DFT results

Formula & Symmetry & Functional & Remark & Result \\
\hline
amorphous Ge–Si–Se (34 at.% Ge, 23 at.% Si and 43 at.% Se) & - & r2SCAN & a learned potential made the glass & ε(0) 14.002 \\
hexagonal La$_{5}$Sn$_{3}$Cl & P6$_{3}$/mcm & r2SCAN & - & shortest La–Cl distance 3.08 Å; shortest La–Sn distance 3.31 Å \\
BaPbWO6 & P312 & CHGNet 0.3.0+D3(BJ) (machine-learned potential) & - & C$_{44}$ 27.91 GPa; Poisson's ratio ν$_{H}$ in the Hill approximation 0.333; longitudinal sound speed in the polycrystalline material 4.116 km s⁻¹; polycrystalline transverse sound velocity 2.058 km s⁻¹; Θ$_{D}$ (elastic) 270.1 K \\
tetragonal La$_{7}$Ni$_{16}$ & I$\bar{4}$2m & r2SCAN & - & K$_{0}$ 106 GPa \\